First-principles data

lithium hexachloroniobate (R-3) by r2SCAN+D4 -> magnetic moment per formula unit 0.00 μB
Mg4Co (Ibam) by r²SCAN -> magnetic moment per formula unit 1.36 μB
Na2MgMn2O6 (R-3) by r2SCAN+U -> magnetic moment per formula unit 6.00 μB
CuCdCl4·4H2O (P-1) by r2SCAN+rVV10 -> magnetic moment per formula unit 0.00 μB
Hg2In2Se3 (R-3m) by r2SCAN+rVV10 -> magnetic moment per formula unit 0.00 μB
Zr5Se8 (C2/m) by r²SCAN -> magnetic moment per formula unit 0.00 μB
sodium tetratitanate (P-3c1) by r²SCAN -> magnetic moment per formula unit 0.00 μB
Ni2MgO4 (Pnma) by r2SCAN+U -> magnetic moment per formula unit 2.00 μB
RhMgH (Pmma) by r²SCAN -> magnetic moment per formula unit 0.00 μB
Sn3Pu (Pm-3m) by HSE (remark: not the ground state) -> magnetic moment per formula unit 5.55 μB
TaAg2KS4 (I-42m) by r²SCAN -> magnetic moment per formula unit 0.00 μB
AgK2As (Cmcm) by r²SCAN -> magnetic moment per formula unit 0.00 μB
Sr2V3O9 (Cc) by r²SCAN (remark: other calculations of this phase find no net moment) -> magnetic moment per formula unit 0.99 μB
CsFeI3 (C2/c) by r2SCAN+U+rVV10 -> magnetic moment per formula unit 0.00 μB
Be2ZnNaF8 (C2/m) by r²SCAN -> magnetic moment per formula unit 1.00 μB
ZrHfBI2 (P3m1) by optB86b-vdW -> magnetic moment per formula unit 0.00 μB
Re2S2SeTe (P3m1) by r²SCAN (remark: another spin order may be lower) -> magnetic moment per formula unit 0.83 μB
NdErB2N4 (R32) by r²SCAN (remark: 4f moments left out) -> magnetic moment per formula unit 0.00 μB
BaMnAs (P4/nmm) by DFT-LDA (remark: other calculations of this phase find no net moment) -> magnetic moment per formula unit 1.84 μB
Al3CoRh2 (P4/mmm) by r²SCAN -> magnetic moment per formula unit 0.46 μB
CuAgNaF4 (Pc) by DFT-LDA (remark: another spin order may be lower) -> magnetic moment per formula unit 1.00 μB
NaLiAl2S4 (Pc) by r²SCAN -> magnetic moment per formula unit 0.00 μB
U2OSe2 (Pnma) by r2SCAN+rVV10 (remark: the magnetic order is undecided) -> magnetic moment per formula unit 6.0 μB
NiFe7 (C2/m) by LDA (VWN) (remark: another spin order may be lower) -> magnetic moment per formula unit 17.30 μB
VFeNiO4 (P4_122) by r2SCAN+U -> magnetic moment per formula unit 1.00 μB
ZrFe2Br10 (C2/m) by r2SCAN+rVV10 -> magnetic moment per formula unit 0.00 μB
GaOF (Pmn2_1) by r²SCAN -> magnetic moment per formula unit 0.00 μB
BeK4P2 (R-3m) by r²SCAN -> magnetic moment per formula unit 0.00 μB
CdNiMn2 (P4/mmm) by DFT-LDA (remark: another spin order may be lower) -> magnetic moment per formula unit 7.24 μB
Ca3ScTe4 (Cmmm) by r2SCAN+rVV10 -> magnetic moment per formula unit 0.22 μB
actinium(III) iodide (P6_3/m) by GGA-PBEsol -> magnetic moment per formula unit 0.00 μB
Ga2Mn2Si (P-3m1) by DFT-LDA -> magnetic moment per formula unit 2.89 μB